DFT results

Calculations on Ti4AlSnC2 (P-6m2) with r²SCAN yield a (ρλ)_max (worst transport axis) of 31.7 ×10⁻¹⁶ Ω m². With r²SCAN, we obtain for La8Rh5Cu (I-4) a (ρλ)_max (worst transport axis) of 96.7 ×10⁻¹⁶ Ω m². Calculations on LaPt2ZnGa (I-4m2) with r²SCAN yield a (ρλ)_max (worst transport axis) of 19.6 ×10⁻¹⁶ Ω m². Calculations on LaMg4In15 (P4/mmm) with r²SCAN yield a (ρλ)_max (worst transport axis) of 18.1 ×10⁻¹⁶ Ω m².